Task: estimate the r2SCAN meta-GGA result for CrPdPt$_2$ in P4/mmm.
Answer: unit cell volume (Z = 1) 59.32 Å³ and volume per atom 14.83 Å³

Task: estimate the r2SCAN meta-GGA result for YInN$_2$ in P4/mmm.
Answer: unit cell volume (Z = 1) 55.03 Å³

Task: estimate the r2SCAN meta-GGA result for Lu$_2$GeO$_5$ in Pnma.
Answer: cell volume V (32 atoms) 398.4 Å³

Task: estimate the r2SCAN meta-GGA result for K$_5$BaSrSb$_3$ in I$\bar{4}$m2.
Answer: cell volume V 863.3 Å³ and number of atoms in the cell 20

Task: estimate the r2SCAN meta-GGA result for NaNbO$_3$ in Fddd.
Answer: unit-cell volume (Z = 16) 1055 Å³

Task: estimate the HSEsol result for Ag$_2$Al$_2$TeS$_3$ in C2.
Answer: unit cell volume 363.7 Å³, number of formula units Z 2 and volume per atom 22.73 Å³

Q: What does DFT (PBEsol) give for HfPtNiZn in I$\bar{4}$m2?
A: The cell volume is 116.9 Å³ and the number of atoms in the cell is 8.

Task: estimate the DFT-LDA result for Sc$_3$As$_2$S in P$\bar{3}$m1.
Answer: unit cell volume 110.0 Å³, number of atoms in the cell 6 and volume per atom 18.33 Å³

Task: estimate the r2SCAN meta-GGA result for TiTa$_2$VC$_4$ in P4/mmm.
Answer: conventional cell volume 83.27 Å³ and number of atoms in the cell 8

Task: estimate the r2SCAN meta-GGA result for HfNi$_3$Cu$_2$ in R3m.
Answer: unit cell volume (hexagonal axes) 223.0 Å³ and number of atoms in the cell 18

Q: What does optB88-vdW give for GeZrN$_2$ in R$\bar{3}$m?
A: The unit cell volume (hexagonal axes) is 160.2 Å³, the number of atoms in the cell is 12 and the volume per atom is 13.35 Å³.

Task: estimate the r2SCAN meta-GGA result for Zr$_3$TiMoC$_4$ in Cm.
Answer: volume of the conventional unit cell (18 atoms) 236.7 Å³ and volume per atom 13.15 Å³

Task: estimate the DFT (PBEsol) result for Mg2Zn3O5 in I4/mmm.
Answer: unit cell volume 192.1 Å³ and number of atoms in the cell 20

Task: estimate the PET-OMat-S (machine-learned potential) result for Y3Au2Pd3 in P-62m.
Answer: unit cell volume (8 atoms) 171.1 Å³

Task: estimate the r2SCAN+rVV10 result for Ac$_5$GeTe$_4$ in I4/m.
Answer: volume of the unit cell 736.4 Å³ and number of atoms in the cell 20

Q: What does r2SCAN meta-GGA give for KBe4P3 in P4/mmm?
A: The unit cell volume is 125.7 Å³ and the number of formula units Z is 1.